1. 3C-SiC(001)–α-FeSi2 interface: r2SCAN with HSE06 band edges (remark: this method failed its lab check) electron Schottky barrier 0.81 eV, hole Schottky barrier 1.41 eV
2. β-Ta2N(10-10) contact on rhombohedral NaN3(01-12): r2SCAN+rVV10 with HSE06 band edges (remark: this method failed a lab check: a barrier's change between two metals on one substrate) electron Schottky barrier 1.85 eV, hole Schottky barrier 3.39 eV
3. Pm-3m SrTl(111) on P63/mmc AgCoO2(0001): r2SCAN+rVV10 with HSE06 band edges (remark: this method failed a lab check: a barrier's change between two metals on one substrate) electron Schottky barrier 1.14 eV, hole Schottky barrier 1.66 eV
4. monolayer SnSe2 on Ti3C2Cl2: r2SCAN+rVV10 with HSE06 band edges (remark: this method failed a lab check: a barrier's change between two contacts, against spectra) electron Schottky barrier 0.19 eV, hole Schottky barrier 1.245 eV